Formula  Symmetry  Case  Functional  Computed smallest valence-to-conduction band gap at the same k-point [eV]
CsKAgSb  P21/m  -1.2% biaxial strain in the (001) plane  BEEF-vdW  1.238
tetragonal NaGaGeO4  No. 82  -  SCAN  4.235
monoclinic Cu2SiS3  No. 9  cell parameters taken from Cu2SiSe3  r²SCAN  1.502
monoclinic ScBi3Se4Te2  No. 8  -  HSE06+D3(BJ)  1.097